DFT results

- luzonite-type In₀.₂₅Ga₀.₇₅As, Si_Ga center, in the growth that favours it most: r²SCAN+rVV10 with HSE06 band edges (remark: further charges may be stable) E_form at the VBM (q = +1) -0.27 eV, E_form at the VBM (q = 0) 0.73 eV